Simulation summary

Sc(NixPd1−x)2Sn (x = 0.25) in Fm-3m, random solid solution | r2SCAN | ΔE_f: -0.79 eV atom⁻¹
SrNi3Rh4O12 in Im-3 | r2SCAN+U | DOS at the Fermi level: 0.36 per eV per atom
MnVSe3F in Cm | r2SCAN+rVV10 (remark: the magnetic order is undecided) | max. atomic moment: 4.04 μB | saturation magnetization: 0.50 T | modulus of the electron spin polarization P(E_F): 93 % | magnetic energy difference ΔE = E_other − E_FM (lowest-energy other order): -1 meV per magnetic atom
Ta10VCr in C2/m | PET-OMat-S (machine-learned potential) | mean atomic volume: 17.4 A^3/atom
CuAlF5 in Immm | optB88-vdW (remark: doubtful: it includes the strain energy of another functional's geometry) | ΔE_f: -2.83 eV atom⁻¹
Ge2ON2 in Cmc2_1, F substituting for O, in equilibrium with the phases into which the crystal would decompose | r2SCAN with HSE06 band edges | formation energy (charge +1, Fermi level at VBM): -1.78 eV | formation energy (charge -1, Fermi level at VBM): 4.30 eV | formation energy (charge -2, Fermi level at VBM): 9.24 eV
CdIn2SnAs4 in I-42m | r2SCAN+rVV10 | mean atomic volume: 28.1 A^3/atom
YBiO3 in C2/c, at 600 K | r2SCAN | median mean free path Λ of thermal energy carriers: 4.3 nm | median phonon group velocity (heat-carrying modes): 1.7 km s⁻¹ | thermal-conductivity-weighted median phonon lifetime: 3.6 ps
SrNiGa4 in Cmcm | r2SCAN | elastic modulus c11: 139 GPa | elastic modulus c12: 33.0 GPa | elastic modulus c13: 57.6 GPa | elastic modulus c22: 109 GPa | elastic modulus c23: 33.0 GPa | elastic modulus c33: 115 GPa
ScHfSb in P4/nmm, (001) surface, ending in Sc over Sb | r2SCAN | perpendicular relaxation of the outermost scandium atoms away from the slab's central plane: -0.24 Å
SrPt2GaSi in P4/nmm | r2SCAN | Sr 4d partial density of states at the Fermi level per eV per Sr atom: 0.53 | Pt 5d partial density of states at the Fermi level per eV per Pt atom: 0.40 | Ga 4s partial density of states at the Fermi level per eV per Ga atom: 0.074 | Ga 4p partial density of states at the Fermi level per eV per Ga atom: 0.54 | Si 3p partial density of states at the Fermi level per eV per Si atom: 0.49
UFeS3 in Cmcm, +0.8% uniaxial strain along [001] | SevenNet-l3i5 (machine-learned potential) | E_strained − E_unstrained: 0.373 meV atom⁻¹ | uniaxial stress (+ tensile, − compressive): 0.871 GPa
CuPt-ordered GaAs0.5P0.5 in R3m, antisite P on the Ga sublattice, site 3a at 0 0 0 | HSE06 | (+2/+1) charge transition level above the VBM: 1.01 eV | (+2/+1) charge transition level below the CBM: 0.85 eV | (+1/0) charge transition level above the VBM: 1.04 eV | (+1/0) charge transition level below the CBM: 0.81 eV | (0/−1) charge transition level above the VBM: 1.84 eV | (0/−1) charge transition level below the CBM: 0.01 eV
magnesium metasilicate in R32 | HSEsol | computed minimum vertical band gap: 7.321 eV; vs observed: MgSiO3 (enstatite, Pbca): band gap = 8.8 eV (300 K, normal-incidence specular reflectance)
MgCr3(SO4)3(SeO4)3 in P1 | r2SCAN+U | elastic modulus c11: 97.9 GPa | elastic modulus c12: 24.5 GPa | elastic modulus c13: 40.5 GPa | elastic modulus c22: 100 GPa | elastic modulus c23: 41.6 GPa | elastic modulus c33: 90.6 GPa
TiTeSe2S2 in P-1, +1.2% biaxial strain in the (100) plane | r2SCAN+D3(BJ) | frequency of the lowest Γ-point optical mode (negative values denote imaginary frequencies): -31.54 cm^-1
calcium metavanadate in C2/m, on the r2SCAN structure | an optimally tuned hybrid | computed direct band gap: 5.25 eV
La5Ir2Ge5 in C2/m | r2SCAN | ΔE_f: -0.87 eV atom⁻¹
Ni6GaAs in P4/mmm | r2SCAN | Ni 3d partial density of states at the Fermi level per eV per Ni atom: 0.70 | Ga 4s partial density of states at the Fermi level per eV per Ga atom: 0.020 | Ga 4p partial density of states at the Fermi level per eV per Ga atom: 0.046 | As 4s partial density of states at the Fermi level per eV per As atom: 0.003 | As 4p partial density of states at the Fermi level per eV per As atom: 0.13
Pt2Si in P31m, Re substituting for Pt (4-fold site), 1 in 18 | r2SCAN | substitution energy E_sub: 1.96 eV
RbNaMoF6 in P-31c | r2SCAN+U | magnitude of the Na quadrupole coupling constant: 1.12 MHz | highest-frequency Na NQR line: 0.558 MHz | V_zz at the Mo nucleus: 19.5 ×10²¹ V/m² | asymmetry parameter of the electric field gradient at Mo: 0.00 | magnitude of the Mo quadrupole coupling constant: 10.4 MHz | highest-frequency Mo NQR line: 3.12 MHz
Ta2V3B2 in C2/m | r2SCAN | magnitude of the B quadrupole coupling constant: 0.277 MHz | highest-frequency B NQR line: 0.141 MHz
MnScO3 in P21/c | r2SCAN+U | B/G: 1.92 | longitudinal sound velocity v_L: 7.06 km s⁻¹ | transverse speed of sound: 3.91 km s⁻¹ | average sound velocity: 4.36 km s⁻¹ | θ_D: 592 K | amorphous limit of the lattice thermal conductivity: 1.7 W m⁻¹ K⁻¹
Sr(ClO4)2·4H2O in P-1 | r2SCAN+rVV10 | elastic modulus c45: -2.3 GPa | elastic modulus c46: -1.4 GPa | elastic modulus c56: -1.9 GPa